Computed values

We ran r2SCAN+U+rVV10 on VRb2I4Cl2 (C2/m, No. 12) and found that its DOS effective mass md* of the conduction band is 4.8 m0, its effective density of states at the conduction band edge at 300 K is 2.7e+20 cm^-3, its energy separation to the next conduction band of the same spin is 0.00 eV, its hole effective mass is 0.90 m0, its effective hole mass for density of states calculations is 1.3 m0 and its effective DOS Nv (T = 300 K) is 3.9e+19 cm^-3. When ZrMgTeO6 (P-31c, No. 163) is calculated with DFT-r2SCAN, the DOS effective mass md* of the conduction band is 0.78 m0, the effective density of states at the conduction band edge at 300 K is 1.7e+19 cm^-3, the energy of the next conduction band above the lowest one is 0.05 eV, the hole effective mass is 3.7 m0, the effective hole mass for density of states calculations is 14 m0 and the effective DOS Nv (T = 300 K) is 1.3e+21 cm^-3. When Rb2MoF7 (Pmn21) is calculated with r2SCAN+U, the DOS effective mass md* of the conduction band is 18 m0, the effective density of states at the conduction band edge at 300 K is 1.8e+21 cm^-3, the energy separation to the next conduction band of the same spin is 0.00 eV, the ΔE from CBM to opposite-spin CBM is 0.63 eV, the hole effective mass is 22 m0 and the effective hole mass for density of states calculations is 12 m0. We ran r2SCAN+U+rVV10 on NiBiTlCl6 (P312, No. 149) and found that its DOS effective mass md* of the conduction band is 9.8 m0, its effective density of states at the conduction band edge at 300 K is 7.7e+20 cm^-3, its energy separation to the next conduction band of the same spin is 0.00 eV, its hole effective mass is 2.5 m0, its effective hole mass for density of states calculations is 2.4 m0 and its effective DOS Nv (T = 300 K) is 9.5e+19 cm^-3. We ran DFT-r2SCAN on Ga2ZnSiAs4 (I-42m, No. 121) and found that its DOS effective mass md* of the conduction band is 0.30 m0, its effective density of states at the conduction band edge at 300 K is 4.1e+18 cm^-3, its energy of the next conduction band above the lowest one is 0.27 eV, its hole effective mass is 0.38 m0, its effective hole mass for density of states calculations is 0.64 m0 and its effective DOS Nv (T = 300 K) is 1.3e+19 cm^-3. When C8H15N3S (P-1) is calculated with r2SCAN+rVV10, the DOS effective mass md* of the conduction band is 3.0 m0, the effective density of states at the conduction band edge at 300 K is 1.3e+20 cm^-3, the energy of the next conduction band above the lowest one is 0.31 eV, the hole effective mass is 2.6 m0, the effective hole mass for density of states calculations is 4.4 m0 and the effective DOS Nv (T = 300 K) is 2.3e+20 cm^-3. When Pd3NiCs2F12 (C2/m, No. 12) is calculated with r2SCAN+U, the DOS effective mass md* of the conduction band is 12 m0, the effective density of states at the conduction band edge at 300 K is 9.8e+20 cm^-3, the energy separation to the next conduction band of the same spin is 0.02 eV, the hole effective mass is 2.8 m0, the effective hole mass for density of states calculations is 6.3 m0 and the effective DOS Nv (T = 300 K) is 4e+20 cm^-3. When Mg3EuSiN4 (I4_1/a, No. 88) is calculated with DFT-r2SCAN, the DOS effective mass md* of the conduction band is 0.46 m0, the effective density of states at the conduction band edge at 300 K is 7.8e+18 cm^-3, the energy separation to the next conduction band of the same spin is 0.00 eV, the ΔE from CBM to opposite-spin CBM is 0.24 eV, the effective hole mass for density of states calculations is 19 m0 and the effective DOS Nv (T = 300 K) is 2.1e+21 cm^-3. When Cr3FrS5 (C2/m, No. 12) is calculated with DFT-r2SCAN, the DOS effective mass md* of the conduction band is 2.6 m0, the effective density of states at the conduction band edge at 300 K is 1.1e+20 cm^-3, the energy separation to the next conduction band of the same spin is 0.10 eV, the ΔE from CBM to opposite-spin CBM is 0.07 eV, the hole effective mass is 2.7 m0 and the effective hole mass for density of states calculations is 2.8 m0. When SnCaSr (P-62m, No. 189) is calculated with DFT-r2SCAN, the DOS effective mass md* of the conduction band is 0.26 m0, the effective density of states at the conduction band edge at 300 K is 3.3e+18 cm^-3, the energy of the next conduction band above the lowest one is 0.86 eV, the hole effective mass is 0.12 m0, the effective hole mass for density of states calculations is 0.47 m0 and the effective DOS Nv (T = 300 K) is 8e+18 cm^-3. When VCaF6 (C2/m, No. 12) is calculated with r2SCAN+U, the DOS effective mass md* of the conduction band is 11 m0, the effective density of states at the conduction band edge at 300 K is 9.4e+20 cm^-3, the energy separation to the next conduction band of the same spin is 0.00 eV, the ΔE from CBM to opposite-spin CBM is 0.72 eV, the hole effective mass is 26 m0 and the effective hole mass for density of states calculations is 19 m0. When C9H13FN6O3 (P-1, No. 2) is calculated with r2SCAN+rVV10, the DOS effective mass md* of the conduction band is 3.7 m0, the effective density of states at the conduction band edge at 300 K is 1.8e+20 cm^-3, the energy of the next conduction band above the lowest one is 0.01 eV, the hole effective mass is 8.2 m0, the effective hole mass for density of states calculations is 6.0 m0 and the effective DOS Nv (T = 300 K) is 3.7e+20 cm^-3. When Cs2NpPu2S6 (C2/m) is calculated with r2SCAN+rVV10, the DOS effective mass md* of the conduction band is 5.3 m0, the effective density of states at the conduction band edge at 300 K is 3.1e+20 cm^-3, the energy separation to the next conduction band of the same spin is 0.00 eV, the ΔE from CBM to opposite-spin CBM is 0.98 eV, the hole effective mass is 17 m0 and the effective hole mass for density of states calculations is 10 m0. We ran r2SCAN+rVV10 on PaGaI6 (C2/m, No. 12) and found that its DOS effective mass md* of the conduction band is 29 m0, its effective density of states at the conduction band edge at 300 K is 4e+21 cm^-3, its energy of the next conduction band above the lowest one is 0.06 eV, its hole effective mass is 0.80 m0, its hole mass mh along the layers is 0.56 m0 and its effective hole mass for density of states calculations is 1.6 m0. When VAgO3 (P2_1/m, No. 11) is calculated with DFT-r2SCAN, the DOS effective mass md* of the conduction band is 5.0 m0, the effective density of states at the conduction band edge at 300 K is 2.8e+20 cm^-3, the energy of the next conduction band above the lowest one is 0.00 eV, the hole effective mass is 2.4 m0, the effective hole mass for density of states calculations is 5.6 m0 and the effective DOS Nv (T = 300 K) is 3.3e+20 cm^-3. When C4H18Cl2CuN10O2 (P-1, No. 2) is calculated with r2SCAN+rVV10, the DOS effective mass md* of the conduction band is 17 m0, the effective density of states at the conduction band edge at 300 K is 1.8e+21 cm^-3, the energy separation to the next conduction band of the same spin is 1.72 eV, the hole effective mass is 36 m0, the effective hole mass for density of states calculations is 14 m0 and the effective DOS Nv (T = 300 K) is 1.3e+21 cm^-3. When Be3ZnCsF9 (P-6c2, No. 188) is calculated with DFT-r2SCAN, the DOS effective mass md* of the conduction band is 0.61 m0, the effective density of states at the conduction band edge at 300 K is 1.2e+19 cm^-3, the energy of the next conduction band above the lowest one is 1.20 eV, the hole effective mass is 24 m0, the effective hole mass for density of states calculations is 24 m0 and the effective DOS Nv (T = 300 K) is 2.9e+21 cm^-3. When Ca3AsBr2Cl (P4/mmm, No. 123) is calculated with r2SCAN+rVV10, the DOS effective mass md* of the conduction band is 0.94 m0, the effective density of states at the conduction band edge at 300 K is 2.3e+19 cm^-3, the energy of the next conduction band above the lowest one is 0.00 eV, the hole effective mass is 0.56 m0, the effective hole mass for density of states calculations is 0.80 m0 and the effective DOS Nv (T = 300 K) is 1.8e+19 cm^-3. When TlK2Cs3Br6 (C2/m, No. 12) is calculated with r2SCAN+rVV10, the DOS effective mass md* of the conduction band is 1.2 m0, the effective density of states at the conduction band edge at 300 K is 3.3e+19 cm^-3, the energy of the next conduction band above the lowest one is 0.58 eV, the hole effective mass is 3.4 m0, the effective hole mass for density of states calculations is 5.2 m0 and the effective DOS Nv (T = 300 K) is 3e+20 cm^-3. We ran r2SCAN+rVV10 on CsZnScS3 (Cmcm) and found that its DOS effective mass md* of the conduction band is 3.0 m0, its effective density of states at the conduction band edge at 300 K is 1.3e+20 cm^-3, its energy of the next conduction band above the lowest one is 0.09 eV, its hole effective mass is 0.77 m0, its effective hole mass for density of states calculations is 1.4 m0 and its effective DOS Nv (T = 300 K) is 4e+19 cm^-3. When N2H8Cu3P4O12F4 (P2_1/c, No. 14) is calculated with r2SCAN+rVV10, the DOS effective mass md* of the conduction band is 23 m0, the effective density of states at the conduction band edge at 300 K is 2.8e+21 cm^-3, the energy separation to the next conduction band of the same spin is 0.02 eV, the hole effective mass is 11 m0, the hole mass mh along the layers is 7.7 m0 and the effective hole mass for density of states calculations is 13 m0. We ran r2SCAN+rVV10 on Sn2CaRb3Cl9 (P-3m1, No. 164) and found that its DOS effective mass md* of the conduction band is 0.64 m0, its effective density of states at the conduction band edge at 300 K is 1.3e+19 cm^-3, its energy of the next conduction band above the lowest one is 0.08 eV, its hole effective mass is 0.58 m0, its effective hole mass for density of states calculations is 0.54 m0 and its effective DOS Nv (T = 300 K) is 1e+19 cm^-3. We ran r2SCAN+rVV10 on CdAgYCl6 (P-31c, No. 163) and found that its DOS effective mass md* of the conduction band is 0.44 m0, its effective density of states at the conduction band edge at 300 K is 7.2e+18 cm^-3, its energy of the next conduction band above the lowest one is 0.46 eV, its hole effective mass is 2.7 m0, its effective hole mass for density of states calculations is 9.6 m0 and its effective DOS Nv (T = 300 K) is 7.5e+20 cm^-3. We ran r2SCAN+U on CrIn2KF6 (Pnnm, No. 58) and found that its DOS effective mass md* of the conduction band is 0.94 m0, its effective density of states at the conduction band edge at 300 K is 2.3e+19 cm^-3, its energy separation to the next conduction band of the same spin is 0.00 eV, its ΔE from CBM to opposite-spin CBM is 0.53 eV, its hole effective mass is 3.3 m0 and its effective hole mass for density of states calculations is 2.3 m0. We ran r2SCAN+rVV10 on SrRbI2Cl (P4/mmm, No. 123) and found that its DOS effective mass md* of the conduction band is 0.38 m0, its effective density of states at the conduction band edge at 300 K is 6e+18 cm^-3, its energy of the next conduction band above the lowest one is 0.51 eV, its hole effective mass is 1.4 m0, its effective hole mass for density of states calculations is 2.4 m0 and its effective DOS Nv (T = 300 K) is 9.4e+19 cm^-3. We ran DFT-r2SCAN on GaScMgO4 (Imma, No. 74) and found that its DOS effective mass md* of the conduction band is 0.45 m0, its effective density of states at the conduction band edge at 300 K is 7.6e+18 cm^-3, its energy of the next conduction band above the lowest one is 1.27 eV, its hole effective mass is 2.0 m0, its effective hole mass for density of states calculations is 3.4 m0 and its effective DOS Nv (T = 300 K) is 1.6e+20 cm^-3. We ran DFT-r2SCAN on AgInS2O8 (R-3, No. 148) and found that its DOS effective mass md* of the conduction band is 0.49 m0, its effective density of states at the conduction band edge at 300 K is 8.6e+18 cm^-3, its energy of the next conduction band above the lowest one is 2.30 eV, its hole effective mass is 8.3 m0, its effective hole mass for density of states calculations is 23 m0 and its effective DOS Nv (T = 300 K) is 2.8e+21 cm^-3. We ran r2SCAN+U on UK2RbBr6 (R3, No. 146) and found that its DOS effective mass md* of the conduction band is 5.3 m0, its effective density of states at the conduction band edge at 300 K is 3.1e+20 cm^-3, its energy separation to the next conduction band of the same spin is 0.02 eV, its ΔE from CBM to opposite-spin CBM is 0.12 eV, its effective hole mass for density of states calculations is 36 m0 and its effective DOS Nv (T = 300 K) is 5.3e+21 cm^-3. We ran DFT-r2SCAN on PaNiKS4 (P-1, No. 2) and found that its DOS effective mass md* of the conduction band is 11 m0, its effective density of states at the conduction band edge at 300 K is 9.6e+20 cm^-3, its energy separation to the next conduction band of the same spin is 0.04 eV, its hole effective mass is 3.0 m0, its effective hole mass for density of states calculations is 6.2 m0 and its effective DOS Nv (T = 300 K) is 3.9e+20 cm^-3. When ScAs3O9 (Cc, No. 9) is calculated with DFT-r2SCAN, the DOS effective mass md* of the conduction band is 0.64 m0, the effective density of states at the conduction band edge at 300 K is 1.3e+19 cm^-3, the energy of the next conduction band above the lowest one is 0.70 eV, the hole effective mass is 5.8 m0, the effective hole mass for density of states calculations is 8.2 m0 and the effective DOS Nv (T = 300 K) is 5.9e+20 cm^-3. When MgNa4Si2Se6 (C2, No. 5) is calculated with DFT-r2SCAN, the DOS effective mass md* of the conduction band is 1.3 m0, the effective density of states at the conduction band edge at 300 K is 3.6e+19 cm^-3, the energy of the next conduction band above the lowest one is 0.51 eV, the hole effective mass is 2.5 m0, the effective hole mass for density of states calculations is 5.6 m0 and the effective DOS Nv (T = 300 K) is 3.3e+20 cm^-3. When ReK2F6 (P-3m1, No. 164) is calculated with DFT-r2SCAN, the DOS effective mass md* of the conduction band is 21 m0, the effective density of states at the conduction band edge at 300 K is 2.3e+21 cm^-3, the energy separation to the next conduction band of the same spin is 0.00 eV, the hole effective mass is 20 m0, the effective hole mass for density of states calculations is 22 m0 and the effective DOS Nv (T = 300 K) is 2.6e+21 cm^-3.